Calculated properties

With r2SCAN+SOC, we obtain for hole carriers in KBS2 (potassium metathioborate) (space group R-3c) a thermoelectric power at 600 K and a carrier density of 1e+18 cm⁻³ of 640 μV/K, a thermoelectric power at 600 K and a carrier density of 1e+19 cm⁻³ of 442 μV/K, a thermoelectric power at 600 K and a carrier density of 1e+20 cm⁻³ of 248 μV/K and a thermoelectric power at 600 K and a carrier density of 1e+21 cm⁻³ of 80 μV/K.
Calculations on hole carriers in InAlO3 (space group P63/mmc) with HSE06+SOC yield a thermoelectric power at 600 K and a carrier density of 1e+18 cm⁻³ of 817 μV/K, a thermoelectric power at 600 K and a carrier density of 1e+19 cm⁻³ of 619 μV/K, a thermoelectric power at 600 K and a carrier density of 1e+20 cm⁻³ of 421 μV/K and a thermoelectric power at 600 K and a carrier density of 1e+21 cm⁻³ of 231 μV/K.